Calculated properties

Task: estimate the DFT-PBE result for NaCl-type ScS.
Answer: unit cell volume (8 atoms) 142.3 Å³

Q: What does DFT-PBEsol give for TaAl3 (space group I4/mmm, No. 139)?
A: The unit cell volume is 249.4 Å³ and the number of formula units Z is 4.

Q: What does DFT (r2SCAN) give for YTh4CdAs4 (space group I4/m, No. 87)?
A: The unit cell volume is 550.2 Å³ and the number of atoms in the cell is 20.

Q: What does r2SCAN+rVV10 give for La4SiAs2 (space group I-42d, No. 122)?
A: The unit cell volume is 783.4 Å³ and the number of formula units Z is 4.

Q: What does DFT-PBE give for Pb2HfTiO6 (space group Pmm2, No. 25)?
A: The unit cell volume is 139.3 Å³ and the number of formula units Z is 1.

Task: estimate the DFT-PBEsol result for In2Te3 (space group P21/m).
Answer: unit cell volume 322.1 Å³ and number of formula units Z 2

Task: estimate the DFT (r2SCAN) result for Hf3Ti5Ru2 (space group P1, No. 1).
Answer: unit cell volume 175.5 Å³ and number of formula units Z 1

Q: What does DFT (r2SCAN) give for Na2TiO3 (space group C2/c, No. 15)?
A: The unit cell volume is 317.8 Å³ and the number of atoms in the cell is 24.

Task: estimate the DFT (r2SCAN) result for AgZn5 (space group Amm2, No. 38).
Answer: unit cell volume (Z = 2) 175.1 Å³

Q: What does DFT-PBEsol give for MgLa2FeO6 (space group C2/m, No. 12)?
A: The unit cell volume (Z = 2) is 226.0 Å³ and the volume per atom is 11.30 Å³.

Q: What does hybrid DFT (HSE06) give for TaIn (space group P213)?
A: The unit cell volume is 159.7 Å³ and the number of atoms in the cell is 8.

Q: What does DFT-PBE give for KRhO2 (space group R-3m)?
A: The unit cell volume (hexagonal axes, 12 atoms) is 155.9 Å³.

Task: estimate the DFT (r2SCAN) result for FrMnBr3 (space group P6_3/mmc, No. 194) (remark: not the ground state).
Answer: unit cell volume (10 atoms) 342.7 Å³ and volume per atom 34.27 Å³

Q: What does DFT (r2SCAN) give for WMn2Ga (space group Fm-3m, No. 225)?
A: The unit cell volume is 226.7 Å³ and the number of formula units Z is 4.

Task: estimate the Buckingham (force field) result for brookite (TiO2).
Answer: unit cell volume 253.6 Å³, number of formula units Z 8 and volume per atom 10.57 Å³

Task: estimate the r2SCAN+rVV10 result for Rb3Zr2Cl9 (space group R-3c, No. 167).
Answer: unit cell volume (hexagonal axes) 2321 Å³ and number of formula units Z 6

Task: estimate the DFT (r2SCAN) result for Ag2HgSn (space group F-43m, No. 216).
Answer: unit cell volume 337.4 Å³ and number of formula units Z 4

Task: estimate the revPBE result for tetragonal ZrO2.
Answer: unit cell volume 70.05 Å³ and number of formula units Z 2

Task: estimate the hybrid DFT (HSE06) result for Ag2CdGeS4 (space group Pna2_1, No. 33).
Answer: unit cell volume 746.9 Å³ and number of formula units Z 4

Q: What does PBE+D3(BJ) give for Bi2Te3 (space group R-3m, No. 166)?
A: The unit cell volume (hexagonal axes, Z = 3) is 504.4 Å³ and the volume per atom is 33.62 Å³.

Task: estimate the PET-MAD-S 1.6 (machine-learned potential) result for In2GaSbAs2 (space group I-4m2, No. 119).
Answer: unit cell volume 341.8 Å³ and number of formula units Z 2

Task: estimate the PET-OMat-S (machine-learned potential) result for Hf2Ni4ZnGa (space group P-3m1, No. 164).
Answer: unit cell volume (Z = 1) 115.0 Å³ and volume per atom 14.37 Å³

Q: What does r2SCAN+rVV10 give for Sn2SiSe4 (space group P212121)?
A: The unit cell volume (28 atoms) is 789.9 Å³.

Task: estimate the MS2 result for PdTe2 (space group P-3m1).
Answer: unit cell volume 71.22 Å³ and number of atoms in the cell 3

Task: estimate the DFT-PBEsol result for Hf4AlGa (space group I422, No. 97).
Answer: unit cell volume 232.3 Å³, number of formula units Z 2 and volume per atom 19.36 Å³

Task: estimate the DFT-PBE result for VZn3 (space group Pm-3m, No. 221).
Answer: unit cell volume (Z = 1) 56.12 Å³

Task: estimate the DFT (r2SCAN) result for AgGa4AlSe8 (space group P-42m, No. 111).
Answer: unit cell volume (Z = 1) 350.7 Å³

Task: estimate the DFT (LDA) result for SiGe (space group Imm2, No. 44).
Answer: unit cell volume 247.3 Å³ and number of formula units Z 6

Task: estimate the vdW-DF-cx result for LiBaH3 (space group Pm-3m).
Answer: unit cell volume (Z = 1) 63.37 Å³ and volume per atom 12.67 Å³

Task: estimate the GFN1-xTB (tight binding) result for SnSi2 (space group I-4m2, No. 119).
Answer: unit cell volume 301.7 Å³, number of atoms in the cell 12 and volume per atom 25.14 Å³

Q: What does DFT (r2SCAN) give for LiEu2RuO6 (space group P2_1/c, No. 14)?
A: The unit cell volume (Z = 2) is 232.4 Å³.

Task: estimate the DFT (r2SCAN) result for LaPtGaN (space group P4/nmm).
Answer: unit cell volume (Z = 2) 141.2 Å³